Computed values

monoclinic Ga6Sb3Se2S [C2/m, no. 12] by r2SCAN (remark: doubtful: the cell and its end members may not have kept one structure) -> Ga2SbSe–Ga2SbS mixing energy (R-3m endmembers as reference) 1.356 meV/atom